Computed values

Crystal; Space group; System; experimental value; Method; Remark; Result
BeAlSiO4(OH); P21/c; -; refractive index = 1.65 (euclase, at 589 nm, single value listed), size of the birefringence = 0.02 (euclase, at 589 nm); hybrid DFT (HSE06); -; "clamped-ion dielectric permittivity ε(∞) 2.70; refraction index 1.64; optical birefringence 0.019; below-gap reflectance 0.059; clamped-ion polarisability 6.74 Å³ per formula unit"
BaPdPtIn₅; Imm2; -; -; DFT (r2SCAN); -; "unsigned quadrupole coupling constant (QCC) of Pd 17.0 MHz; Pd NQR frequency ν_NQR (highest line) 4.96 MHz"
Ga₃Cl₇; Pna2₁; -; density = 2.74 g/cm³; r2SCAN+rVV10; -; "energy above the ground-state hull 14 meV atom⁻¹; crystal binding energy relative to isolated atoms 3.12 eV per atom; density ρ 2.88 g/cm^3"
Mg2ZnSe2S; Cmc21; Li on Zn's site; -; r2SCAN with HSE06 band edges; further charges may be stable; "number of unpaired spins in charge state 0 1; number of unpaired spins in charge state -1 0.00"
Zr3Al; I4/mmm; -; -; DFT (r2SCAN); -; E_f -0.28 eV per atom
C4H14Br2N2NiO6; P21/c; -; -; r2SCAN+U+rVV10; -; bulk modulus B 27 GPa
Ba₆SnNb₄O₁₈; R3̄m; Nd substituting for Ba, 6c site (0, 0, 0.09); -; r2SCAN with HSE06 band edges; further charges may be stable; 300 K emission peak width (FWHM) for capture of a VBM hole by the 0 charge state 0.65 eV
Pnma Ru2Si(001) on Pbcm CaNb2O4(010); -; -; -; r2SCAN+rVV10; this method failed a lab check: work of separation; work of interfacial separation 1.27 J m-2
HgGeSb₂; I4̄2d; -; -; SevenNet-l3i5 (machine-learned potential); -; bulk modulus B 35 GPa
Zn₄P₆N₁₂S; I4̄3m; Zn vacancy defect; -; r2SCAN with HSE06 band edges; -; "number of unpaired spins in charge state -1 1; number of unpaired spins in charge state -2 0.00"
hexagonal BN; -; pair made of Be substituting for B and antisite N on the B sublattice; -; hybrid DFT (HSE06); N_B(+2) may not be converged; complex binding energy (energy cost of separating the pair) for EF at the VBM 2.14 eV
YPt4In4; P63/mmc; -; -; DFT (r2SCAN); -; "rms vibrational amplitude of yttrium along a single axis at T = 0 K 0.037 angstrom; rms vibrational amplitude of platinum along a single axis at T = 0 K 0.033 angstrom; rms vibrational amplitude of indium along a single axis at T = 0 K 0.037 angstrom"
Zr₂Ge; P4/nmm; (100) surface, film thickness 9.8 Å; -; BEEF-vdW; -; surface energy σ 1.82 J m-2
PaPd₆Tl; P4/mmm; -; -; DFT (r2SCAN); -; "protactinium 6d density of states at the Fermi energy per eV per protactinium atom 0.098; protactinium 5f density of states at the Fermi energy per eV per protactinium atom 0.32; palladium 4d density of states at the Fermi energy per eV per palladium atom 0.041; thallium 6s density of states at the Fermi energy per eV per thallium atom 0.024; thallium 6p density of states at the Fermi energy per eV per thallium atom 0.27"
BaSnTe₃; C2/m; -; -; r2SCAN+rVV10; -; "EFG tensor eigenvalue Vzz for Ba 6.41 ×10²¹ V/m²; EFG asymmetry parameter η at the Ba site 0.08; unsigned quadrupole coupling constant (QCC) of Ba 36.6 MHz; Ba NQR frequency ν_NQR (highest line) 18.3 MHz; EFG tensor eigenvalue Vzz for Sn -7.94 ×10²¹ V/m²; EFG asymmetry parameter η at the Sn site 0.96"
CuAu-ordered GaAlAs2; P-4m2; Mg on Al's site, in the growth that favours it most; -; r2SCAN with HSE06 band edges; -; "ΔEf(q = 0) with the Fermi energy at the VBM 1.25 eV; ΔEf(q = -1) with the Fermi energy at the VBM 1.28 eV"
CuAu₃In; Pmmn; -; -; DFT (r2SCAN); -; "number of electrons in occupied 5p states per In atom 2.2; occupied In 5p band center relative to the Fermi level -3.82 eV"
Na₄EuGe₂Te₆; C2; -; -; r2SCAN+rVV10; -; "average Bader volume of Na 10.4 Å^3; average Bader volume of Eu 22.4 Å^3; average Bader volume of Ge 19.7 Å^3; average Bader volume of Te 50.5 Å^3"
Nb₆Al₇; R3̄m; -; -; DFT (r2SCAN); -; bulk modulus B 157 GPa
CoIrAg; I4mm; -; -; DFT (LDA); doubtful; cell volume per atom 13.3 A^3/atom
ordered Sc₀.₇₅Al₀.₂₅N; Cmmm; -; -; DFT-PBEsol; -; cell volume per atom 10.5 A^3/atom
NaSrBO₃; P2₁/c; -; -; DFT (r2SCAN); -; "mean Bader effective charge QB of Na 0.87 e; mean Bader effective charge QB of Sr 1.63 e; mean Bader effective charge QB of B 2.38 e; mean Bader effective charge QB of O -1.63 e"
Cu3PSe4; P-43m; +1% biaxial strain in the (001) plane, other dimensions held; -; DFT (r2SCAN); -; lowest optical-branch frequency at the BZ center (negative for an imaginary mode) 59.36 cm-1
β-NaAlO₂; -; (010) surface, terminated by O over NaAl; -; DFT (r2SCAN); -; surface energy σ 1.66 J m-2